Compound & Symmetry & Method & Total magnetic moment [μB per formula unit] \\
\hline
SnZrPt2 & Fm-3m & r²SCAN & 0.00 \\